Task: estimate the r2SCAN+rVV10 result for BrNZn$_2$ (Pna2$_1$, no. 33).
Answer: volume 17.6 Å³/atom

As measured, unstrained SSr (face-centred cubic, Fm-3m) has a band gap of 4.3 eV.
Q: What does PBEsol give for SSr (Fm-3m, no. 225) (in the CaS lattice)?
A: The calculated band gap is 1.85 eV.

Q: What does SevenNet-0 (machine-learned potential) give for NbRu2Al (P4/mmm)?
A: The shear modulus (Hill average) is 50.27 GPa, the Young's modulus (Hill average) is 140.2 GPa, the elastic constant C11 is 276.4 GPa, the elastic constant C12 is 183.5 GPa, the elastic constant C13 is 197.0 GPa and the elastic constant C33 is 284.2 GPa.

Task: estimate the r²SCAN result for TaW$_3$ (P4$_2$/mmc, no. 131).
Answer: lowest optical phonon at the zone centre (negative if imaginary) 104.5 cm⁻¹